Computed values

crystal, space group, system, method, remark, result
orthorhombic disilicon dinitride oxide (Si₂N₂O), "Cmc2₁, No. 36", "migration of the Ni interstitial, orthorhombic, singly positive, unpaired electrons: 1", HSE06, -, migration energy along [0 0 1] 0.15 eV
InGaAs2, -, "O migration by the interstitial mechanism, ordered zinc-blende, charge 0", RPA+ on HSE06's orbitals, The program warned of gap_may_close, Em in the (0 0 1) plane 1.56 eV
GeO2, -, "Ge migration by the vacancy mechanism, rutile, charge -4", CCSD(T) embedded in RPA+, not checked against measurements, "Em (second-shortest jump, 3.43 Å) 3.06 eV"
trigonal lanthanum sesquioxide (La₂O₃), "P3̄m1, No. 164", "diffusion of the Be_La-V_La complex, hexagonal, net charge -4", r2SCAN, "The guest and the vacancy have formal charges of one sign, so they may repel, and be kept together only by the definition", Em in the (0 0 1) plane 0.84 eV; energy of the highest saddle point for an impurity jump 0.79 eV; upper bound on the 3D migration barrier 1.54 eV